Computed values

SnIn2TeO8 (space group Cmmm, #65), T = 300 K
functional: r2SCAN meta-GGA
frequency below which heat is carried in 100 nm grains (50%): 114 cm-1
frequency below which heat is carried in 100 nm grains (90%): 242 cm-1

PbSn2Pd6Ca3 (space group C2/m, #12)
functional: MACE-MPA-0 (machine-learned potential)
formation energy: -0.66 eV per atom

RuAl3O6 (space group R3, #146)
functional: r2SCAN meta-GGA
remark: the magnetic order is undecided
largest atomic moment: 0.64 μB
magnetisation: 0.13 T
lead of parallel spins over the best other order: 0.0 meV per magnetic atom

UHgK2Cl6 (space group R3, #146)
functional: r²SCAN+U
magnetisation: 0.062 T

ordered RhIn0.5Ga0.5 (space group P4/mmm, #123)
functional: r2SCAN meta-GGA
colour CIELAB (L*): 74
colour CIELAB (a*): 1
colour CIELAB (b*): -2
colour CIELAB (C*): 3

VInBr2F (space group P4/mmm, #123)
functional: r²SCAN+U shifted to the HSE06 gap
calculated onset above band gap: 0.65 eV
onset of direct absorption at 10 per μm: 3.35 eV
direct absorption at 589 nm: 0.066 per μm
efficiency of an ideal solar cell 0.5 μm thick by direct absorption: 11.3 %

ThHg2Cd (space group Fm-3m)
functional: r2SCAN meta-GGA
electrons per atom (filled shells, Cd 4d): 10
band centre from the Fermi level (filled shells, Cd 4d): -9.25 eV

rock-salt lutetium monosulfide (space group Fm-3m, #225)
functional: r2SCAN meta-GGA
mean Bader basin volume (Lu): 14.1 Å³
mean Bader basin volume (S): 24.4 Å³

Ba6Y2Ga4O15 (space group P2/c)
functional: r2SCAN meta-GGA
calculated least direct gap: 4.35 eV

IrNa6O6 (space group R-3, #148)
functional: r2SCAN meta-GGA
bulk over shear modulus: 1.41
longitudinal sound speed: 4.71 km/s
transverse sound speed: 2.84 km/s
mean sound speed: 3.14 km/s
Debye temperature: 401 K
minimum lattice thermal conductivity: 1.1 W/(m K)

AlNi2Mo (space group P4/mmm, #123), at the lattice parameters of MoRu2Al
functional: r²SCAN+rVV10
density of states within about 0.2 eV of the Fermi level: 1.054 states/eV per atom
mean Fermi velocity: 3.186 10⁵ m/s

La5Li5Si4N12 (space group P-4b2, #117)
functional: r²SCAN with HSE06 band edges
p type limit above valence band: 1.06 eV
n type limit below conduction band: 0.23 eV

MgRbBO3 (space group P213, #198)
functional: r²SCAN + SOC
valence spin splitting: 5 meV
conduction spin splitting: 0.00 meV

Pd5Sr2Sb3 (space group Ibam, #72)
functional: r2SCAN meta-GGA
nearest neighbours (Pd–Sb): 2.60 Å
nearest neighbours (Sr–Pd): 3.22 Å

PuMn3Ba4O12 (space group C2/m, #12)
functional: r²SCAN+U
electron mass (along b): 4.8 m_e
electron mass (along c): 21 m_e

Sc2Ba3O7 (space group I4/mmm, #139)
functional: r2SCAN meta-GGA
volume: 15.8 Å³ per atom